Pb₂AsI (space group R3̄m) was studied in r2SCAN+rVV10, where its bulk modulus equals 41 GPa. Sr₃P₂O₂S₆ (space group P3̄m1) was studied in r2SCAN, where its bulk modulus equals 40 GPa.